1. Pd5Cu2Ag in I4/mmm: DFT (r2SCAN) reflectance at 450 nm 61 %, reflectance at 550 nm 64 %, reflectance at 633 nm 67 %, reflectance at 650 nm 67 %
2. Cu2ZnGaS4 in I-42m: DFT (r2SCAN) reflectance at 450 nm 17 %, reflectance at 550 nm 11 %, reflectance at 633 nm 12 %, reflectance at 650 nm 11 %
3. Ni8Ge2P in Immm: DFT (r2SCAN) reflectance at 450 nm 46 %, reflectance at 550 nm 56 %, reflectance at 633 nm 60 %, reflectance at 650 nm 61 %
4. ZrCrP in I4/mmm: DFT (r2SCAN) reflectance at 450 nm 48 %, reflectance at 550 nm 53 %, reflectance at 633 nm 56 %, reflectance at 650 nm 55 %
5. La2ScPt3Sn4 in P-4m2: DFT (r2SCAN) reflectance at 450 nm 47 %, reflectance at 550 nm 46 %, reflectance at 633 nm 47 %, reflectance at 650 nm 48 %
6. Zr2Rh2Zn in Immm: DFT (r2SCAN) reflectance at 450 nm 47 %, reflectance at 550 nm 46 %, reflectance at 633 nm 51 %, reflectance at 650 nm 51 %
7. YZr2N3 in I4/mmm: DFT (r2SCAN) reflectance at 450 nm 9 %, reflectance at 550 nm 78 %, reflectance at 633 nm 87 %, reflectance at 650 nm 88 %
8. Ca2Ir2Si2B in C2/m: DFT (r2SCAN) reflectance at 450 nm 38 %, reflectance at 550 nm 39 %, reflectance at 633 nm 38 %, reflectance at 650 nm 39 %
9. Ru2Rh3Pt in Cmcm: DFT (r2SCAN) reflectance at 450 nm 75 %, reflectance at 550 nm 77 %, reflectance at 633 nm 80 %, reflectance at 650 nm 80 %
10. WNi4Pd in F-43m: DFT (r2SCAN) reflectance at 450 nm 60 %, reflectance at 550 nm 70 %, reflectance at 633 nm 63 %, reflectance at 650 nm 63 %
11. TiNbB3 in Cmcm: DFT (r2SCAN) reflectance at 450 nm 49 %, reflectance at 550 nm 52 %, reflectance at 633 nm 52 %, reflectance at 650 nm 53 %
12. Sr2Pd6ZnB in R-3m: DFT (r2SCAN) reflectance at 450 nm 51 %, reflectance at 550 nm 56 %, reflectance at 633 nm 56 %, reflectance at 650 nm 56 %